Calculated properties

tetragonal Cr₂VO₅ in No. 141, temperature: 600 K
functional: r2SCAN+U
frequency below which heat is carried (50%): 105 cm-1
frequency below which heat is carried (90%): 297 cm-1

Ag5In2Ga2 in C2/m
functional: r2SCAN
field gradient Vzz (In): 15.6 ×10²¹ V/m²
field gradient's asymmetry (In): 0.03
quadrupole coupling size (In): 291 MHz
highest NQR line (In): 48.5 MHz
field gradient Vzz (Ga): -6.85 ×10²¹ V/m²
field gradient's asymmetry (Ga): 0.46

trigonal BaMgPt₂Ga₂ in No. 164
functional: r2SCAN
states at the Fermi level per eV per atom of its element (Ba 5d): 0.43
states at the Fermi level per eV per atom of its element (Pt 5d): 0.25
states at the Fermi level per eV per atom of its element (Ga 4s): 0.057
states at the Fermi level per eV per atom of its element (Ga 4p): 0.62

monoclinic SrCr₃O(PO₄)₃ in No. 11
functional: r2SCAN+U
electron mass (along a): 1.5 m_e
electron mass (along b): 8.7 m_e

hexagonal LaRh₆Ge₃As in No. 187
functional: r2SCAN
states at the Fermi level per eV per atom of its element (La 5d): 0.30
states at the Fermi level per eV per atom of its element (La 4f): 0.049
states at the Fermi level per eV per atom of its element (Rh 4d): 0.35
states at the Fermi level per eV per atom of its element (Ge 4s): 0.036
states at the Fermi level per eV per atom of its element (Ge 4p): 0.14
states at the Fermi level per eV per atom of its element (As 4s): 0.057

tetragonal CuGa₃As₂Se₂(114) in No. 115
functional: HSE06, as a correction to r2SCAN+rVV10
surface ionisation energy by HSE06: 5.26 eV
surface electron affinity by HSE06: 4.10 eV

hexagonal AgAu₆Sn in No. 187
functional: r2SCAN
permittivity at 633 nm (ε1): -18
permittivity at 633 nm (ε2): 14

triclinic Ag₂W₂O₇ in No. 2, strontium atom occupying a silver lattice site (Sr_Ag), Wyckoff site 2i, x = 0.22, y = 0.83, z = 0.54
functional: HSE06
remark: further charges may be stable
transition level above valence band (+1/0): 2.79 eV
transition level below conduction band (+1/0): 0.07 eV

TiNF in P4/nmm
functional: r2SCAN
quadrupole coupling size (N): 0.839 MHz
highest NQR line (N): 0.629 MHz
field gradient Vzz (F): 5.63 ×10²¹ V/m²
field gradient's asymmetry (F): 0.00

trigonal LiAgNpCl₆ in No. 163
functional: r2SCAN+rVV10
sizes of spin moments (with spin-orbit coupling, Np): 2.72 μB

Cu2MoO5 in C2/m
functional: r2SCAN with independent particles and HSE06's gap, at 589 nm
birefringence at 589 nm, if that lies below the direct gap: 0.079
refractive index at 589 nm, if that lies below the direct gap: 2.24

tetragonal LaAg₂Al₂ in No. 139, pressure: 6 GPa
functional: HSEsol
volume: 19.8 Å³ per atom

rhombohedral Mg₂Zn₃STe₄ in No. 160, (112̄0) biaxial strain, ε_∥ = +1.5%, ε_⊥ = 0
functional: PBEsol
remark: doubtful
static permittivity: 10.3

tetragonal ZnCr₅S₈ in No. 119
functional: r2SCAN+SOC
magnetic anisotropy constant: 0.15 MJ/m³
magnetic anisotropy energy: 0.048 meV per magnetic atom
spin magnetisation: 0.74 T

a-Si₀.₆₅Ge₀.₃₅Ox
functional: r2SCAN+rVV10
remark: a learned potential made the glass
density: 2.76 g/cm³

triclinic MgAl₂Si₆O₁₆ in No. 1, valence-band holes
functional: HSE06+SOC
remark: The holes are so heavy that they may hop rather than move in bands, which the calculation assumes
Seebeck coefficient at 600 K (doping 1e+18 per cm³): 773 μV/K
Seebeck coefficient at 600 K (doping 1e+19 per cm³): 574 μV/K
Seebeck coefficient at 600 K (doping 1e+20 per cm³): 376 μV/K
Seebeck coefficient at 600 K (doping 1e+21 per cm³): 180 μV/K

hexagonal PtSb(101̄0) on top of orthorhombic Y₃Ge₄(001)
functional: r2SCAN+rVV10
work of separation: 1.94 J/m²
shortest distance across: 2.48 Å
contact potential: 1.64 eV

MgB4O7 in P6122
functional: r2SCAN+rVV10
density: 3.27 g/cm³
energy above competing phases: 12 meV/atom
cohesive energy: 6.63 eV/atom

tetragonal ZrMoAl₆ in No. 123
functional: r2SCAN
mean Bader charge (Zr): 0.74 e
mean Bader charge (Mo): -1.93 e
mean Bader charge (Al): 0.20 e

α-quartz GeO2 in P3121, S on O's site
functional: r2SCAN with HSE06 band edges
remark: further charges may be stable
emission width at 300 K (electron capture at charge +1): 0.61 eV

cubic SrPd₂(100) on top of tetragonal Cu₂ZnGeS₄(001)
functional: r2SCAN+rVV10
shortest distance across: 2.51 Å
interface dipole: -1.66 eV

hexagonal Sc₉Ge₃N₅ in No. 189
functional: r2SCAN
net moment: 0.00 μB per atom

monoclinic Mg₄In₂AsPN₈ in No. 6
functional: PBEsol
mean electron mass: 0.24 electron masses

cubic Ga₃AlN₄ in No. 215, silicon atom occupying a gallium lattice site (Si_Ga)
functional: r2SCAN with HSE06 band edges
transition level above valence band (+1/0): 3.59 eV
transition level below conduction band (+1/0): 0.04 eV

V5Ru3 in Cmmm
functional: r2SCAN
electrons per atom (filled shells, V 3d): 3.9
band centre from the Fermi level (filled shells, V 3d): -2.40 eV
electrons per atom (filled shells, Ru 4d): 7.3
band centre from the Fermi level (filled shells, Ru 4d): -3.63 eV

a-Nb₀.₅₈La₀.₄₂O₂.₀₈
functional: r2SCAN+rVV10
remark: a learned potential made the glass
mean Born charge (La): 4.41 e
mean Born charge (Nb): 5.44 e
mean Born charge (O): -2.42 e

trigonal MgGeF₆ in No. 163
functional: SCAN
remark: doubtful: it includes the strain energy of another functional's geometry
energy of formation: -3.13 eV per atom

triclinic C₇H₅O₂Cl in No. 2
functional: r2SCAN+rVV10
elastic constant (C11): 17.5 GPa
elastic constant (C12): 8.6 GPa
elastic constant (C13): 7.6 GPa
elastic constant (C22): 18.7 GPa
elastic constant (C23): 17.3 GPa
elastic constant (C33): 34.8 GPa

Mn2Ni3As in R-3m
functional: r2SCAN
volume: 12.7 Å³ per atom

rhombohedral Sc₂ZnHfO₆ in No. 146
functional: MACE-MPA-0+D3(BJ) (machine-learned potential)
volume: 11.7 Å³ per atom

monoclinic In₅As₂Sb₃ in No. 12, neutral antimony antisite on the indium site (Sb_In) (site 3 of 3), 30-site supercell, all Δμ = 0 relative to the elemental phases
functional: HSE06
remark: doubtful: it includes the strain energy of another functional's geometry
defect formation energy: 0.28 eV

Fm-3m Ag(100) on Fm-3m SnTe(100), fit 3
functional: r2SCAN+rVV10
shortest distance across: 2.80 Å
interface dipole: 0.110 eV